compound & method & remark & thermal conductivity (Allen-Feldman, 600 K) [W m⁻¹ K⁻¹] \\
\hline
amorphous Ta52Si28Hf20 oxide & r²SCAN+rVV10 & a learned potential made the glass; this method failed its lab check; its conductivities tend to be low & 0.743 \\